According to HSE06 hybrid DFT, CaSn2O3 [Pnma] has an electronic permittivity of 5.31, a refractive index of 2.30, a birefringence of 0.078, a reflectance below the gap of 0.156 and an electronic polarisability of 15.1 Å³ per formula unit. At the r2SCAN meta-GGA level, chalcopyrite AgGaSe₂ [I4̄2d] shows a thermal pressure at 300 K (a) of 1.4 MPa/K, a thermal pressure at 300 K (b) of 1.4 MPa/K and a thermal pressure at 300 K (c) of 0.92 MPa/K.